PBEsol predicts that Ni4Ca3Sr (P3m1) has a magnetic moment of 0.08 μB per formula unit.